## RuPdNi2B2 (ruthenium palladium nickel boride) in Fmm2, orthorhombic
SevenNet-l3i5 (machine-learned potential) results
volume: 10 Å³/atom

## GePdSb in P2_1/c, monoclinic
r2SCAN results
remark: metallic, and in good metals electrons carry most of the heat
bulk over shear modulus: 2.16
longitudinal sound speed: 4.49 km/s
transverse sound speed: 2.40 km/s
mean sound speed: 2.68 km/s
Debye temperature: 292 K
minimum lattice thermal conductivity: 0.69 W/(m K)

## BaCaCdSb2 (barium calcium cadmium antimonide) in Cmc2_1, orthorhombic
r2SCAN+rVV10 and r2SCAN results
strongest infrared line: 148 cm-1
strongest infrared line's intensity: 210 km/mol
total infrared intensity: 1055 km/mol
highest polar longitudinal frequency: 219 cm-1

## Ta4Ga3Al in Pmm2
PBEsol results
density of states within about 0.2 eV of the Fermi level: 0.231 states/eV per atom
shear modulus (Hill average): 79.30 GPa
Young's modulus (Hill average): 207.4 GPa
Poisson's ratio (Hill average): 0.308
longitudinal speed of sound in a polycrystal: 4.795 km/s
transverse speed of sound in a polycrystal: 2.526 km/s

## intermetallic Ta6WPd in I4/mmm, tetragonal
PBEsol results
remark: without LO-TO splitting
highest zone-center phonon: 191 cm-1

## CO2-III in Cmce, orthorhombic, -1.2% [100] uniaxial strain
DD-r2SCANH results
theoretical band gap: 11.9 eV

## SrRu2O8 (strontium ruthenium oxide) in R-3, rhombohedral, (01-12) surface plane, terminated by O over O, Ru, O, O and Sr
r2SCAN results
outer atoms move out from slab middle (O): -0.25 Å

## MoSe4Te2W2 in P3m1, trigonal
r2SCAN+rVV10 results
field gradient Vzz (Mo): -8.12 ×10²¹ V/m²
field gradient's asymmetry (Mo): 0.00
quadrupole coupling size (Mo): 4.32 MHz
highest NQR line (Mo): 1.30 MHz

## P63/mmc MgMoN2(10-12) on F-43m GaAs(110)
r2SCAN+rVV10 results
work of separation: 1.16 J/m²
shortest distance across: 1.85 Å
interface dipole: 0.0960 eV

## HgSnF6 (mercury tin fluoride) in R-3, rhombohedral
r2SCAN results
remark: without LO-TO splitting
highest zone-center phonon: 590 cm-1

## CsKS (cesium potassium sulfide) in R-3m, rhombohedral
PBEsol results
lowest optical phonon at the zone centre (negative if imaginary): 47.66 cm⁻¹
mean electronic relative permittivity: 3.446
long-wavelength refractive index (mean over directions): 1.856
birefringence (extraordinary less ordinary index): -0.024

## high-temperature BaGeO3, inner-shell 3d5/2 electrons of Ge atoms
HSE06 results
binding energy from the valence band top: 28.04 eV

## Cl8H2NaRe in P-1, triclinic
r2SCAN+rVV10 results
hole mass (at 3° from [110]): 1.1 m_e
hole mass (at 3° from [1−10]): 4.6 m_e

## BrLiO2Sr2 in R-3m, rhombohedral
SG4 results
remark: doubtful
hole mass (harmonic mean over directions): 3.396 m_e

## MoSi2-type Au2Al in I4/mmm, +1% biaxial strain in the (001) plane
HSE06 results
lowest optical phonon at the zone centre (negative if imaginary): 87.62 cm⁻¹

## intermetallic K2CuBi in Cmcm, orthorhombic
PBEsol results
volume: 33 Å³/atom

## Ga3Ge2O14Sr3Ta in P321, trigonal
r2SCAN results
mean Bader basin volume (Sr): 17.2 Å³
mean Bader basin volume (Ga): 8.2 Å³
mean Bader basin volume (Ge): 8.2 Å³
mean Bader basin volume (Ta): 8.9 Å³
mean Bader basin volume (O): 15.1 Å³

## AuCs4F2H in P2/m, monoclinic
r2SCAN+rVV10 results
electron effective mass: 0.69 m_e

## CuAu-type BiNa
r2SCAN+rVV10 results
elastic constant (C11): 73.2 GPa
elastic constant (C12): 22.4 GPa
elastic constant (C13): 15.7 GPa
elastic constant (C33): 56.5 GPa
elastic constant (C44): 12.4 GPa
elastic constant (C66): 10.0 GPa

## NaLi2AgI4 (sodium lithium silver iodide) in Ama2, orthorhombic
PBEsol results
electron effective mass: 0.28 m_e

## intermetallic Zr2NbAu in P4/mmm, tetragonal
SCAN results
density of states within about 0.2 eV of the Fermi level: 1.000 states/eV per atom
mean Fermi velocity: 3.918 10⁵ m/s

## TlPrTe2 in R-3m
r2SCAN+rVV10 results
field gradient Vzz (Tl): -1.99 ×10²¹ V/m²
field gradient's asymmetry (Tl): 0.00
field gradient Vzz (Te): 2.85 ×10²¹ V/m²
field gradient's asymmetry (Te): 0.00

## θ-CuAl2 in I4/mcm
RPBE results
lattice constant a: 6.100 Å
lattice constant c: 4.921 Å
measured: a = 6.06, c = 4.87 Å (θ)

## BrF3Pb2 in C2/m, monoclinic
r2SCAN results
hole mass (along b): 3.3 m_e
hole mass (at 10° from the normal to the bc plane): 5.2 m_e
hole mass (at 10° from c): 6.6 m_e

## intermetallic La6Tl4AlGa in C2/m, monoclinic
PBEsol results
remark: doubtful: it relaxed to a cell whose proportions differ from the given one's by over 8%
density of states within about 0.4 eV of the Fermi level: 0.837 states/eV per atom
shear modulus (Hill average): 19.30 GPa
Young's modulus (Hill average): 51.84 GPa
highest zone-centre vibration of the computed cell: 190.4 cm⁻¹
energy of mixing from La3Tl2Ga and La3Tl2Al in the P-3m1 structure: -0.457 meV/atom
Poisson's ratio (Hill average): 0.343

## 6H-SiC in P63mc
r2SCAN shifted to the HSE06 gap results
refractive index at 589 nm (across c): 2.56
refractive index at 589 nm (along c): 2.60
measured: refractive index 2.55 (6H, in the basal plane, 300 K, infrared), refractive index 2.689 (6H, at 589.5 nm, along c, 300 K)

## BiTe2 in C2/m
PBEsol results
remark: without LO-TO splitting
highest zone-center phonon: 135 cm-1

## intermetallic LaMg2AuSn in I4mm, tetragonal
r2SCAN results
mean Bader basin volume (La): 25.2 Å³
mean Bader basin volume (Mg): 7.6 Å³
mean Bader basin volume (Au): 42.1 Å³
mean Bader basin volume (Sn): 41.6 Å³

## ClO4Sr2V in Pbcm, orthorhombic
r2SCAN results
highest polar longitudinal frequency: 916 cm-1

## CCoKO7P in P-1, triclinic
r2SCAN+U shifted to the HSE06 gap results
theoretical onset above band gap: 0.09 eV
onset of direct absorption at 10 per μm: 2.69 eV
direct absorption at 589 nm: 0.00 per μm
efficiency of an ideal solar cell 0.5 μm thick by direct absorption: 11.0 %

## C11H11NO3S in P-1
r2SCAN+rVV10 results
quadrupole coupling size (S): 30.8 MHz
highest NQR line (S): 17.5 MHz

## Li2C2O4 in P21/c
r2SCAN results
rms displacement along one axis at 0 K (Li): 0.092 Å
rms displacement along one axis at 0 K (C): 0.055 Å
rms displacement along one axis at 0 K (O): 0.067 Å